Calculated properties

r2SCAN+rVV10 run on Hg2SiSe4 in No. 82 finished: principal component of the electric field gradient at the silicon site = -0.38 ×10²¹ V/m², silicon electric field gradient (EFG) asymmetry parameter = 0.00, principal component of the electric field gradient at the selenium site = 17.9 ×10²¹ V/m², selenium electric field gradient (EFG) asymmetry parameter = 0.73
DFT (r2SCAN) run on Cm(OH)3 in No. 176 finished: calculated electronic band gap Eg with SOC included = 2.81 eV
DFT (PBEsol) run on Y2AuCd in No. 225 finished: V/N = 24 Å³ per atom
hybrid DFT (HSE06) run on GeBr3Cl in Pmn21 finished: calculated VBM–CBM gap = 4.4 eV
r2SCAN+rVV10 with HSE06 band edges run on 2H-SnS2, Cl_S defect, at the chemical potential limit most favorable to the defect (remark: further charges may be stable) finished: defect formation energy with EF halfway between the VBM and CBM = -0.05 eV
r2SCAN+rVV10 shifted to the HSE06 gap run on RbLiNpCl5 in C2/c finished: n(0) = 1.63, ion-clamped dielectric constant = 2.66, n(589 nm) = 1.65, birefringence in the long-wavelength limit = 0.031, optical anisotropy Δn (589 nm) = 0.035, Abbe number = 42
DFT (r2SCAN) run on Co6GaAl5 in No. 65 finished: average on-site IFC (Co) = 191 N/m, average on-site IFC (Ga) = 182 N/m, average on-site IFC (Al) = 181 N/m
hybrid DFT (HSE06) run on pyrochlore Tb2Ti2O7, mobile holes (h⁺) finished: highest power factor normalised by the relaxation time at 300 K = 38 ×10¹⁰ W/(m K² s), highest power factor normalised by the relaxation time at 600 K = 61 ×10¹⁰ W/(m K² s), highest power factor normalised by the relaxation time at 900 K = 62 ×10¹⁰ W/(m K² s)
DFT (r2SCAN) run on K2In2B2P4O16(OH)2 in No. 2, (0 1 1) face, top layer O, then K, from the bulk band edges finished: surface electron affinity χ = 2.1 eV
hybrid DFT (HSE06) run on AgMg2GaTe4 in No. 31 finished: calculated min. direct gap = 2.23 eV
DFT (r2SCAN) run on shortite Na2Ca2(CO3)3 (remark: signs depend on the cell's orientation) finished: linear electro-optic coefficient r33 = 2.98 pm/V, linear electro-optic coefficient r13 = -1.16 pm/V, linear electro-optic coefficient r51 = -1.10 pm/V, linear electro-optic coefficient r42 = -0.22 pm/V, linear electro-optic coefficient r23 = -0.17 pm/V
MACE-MPA-0 (machine-learned potential) run on LiMgH3 in No. 161 finished: ΔHf = -0.3 eV per atom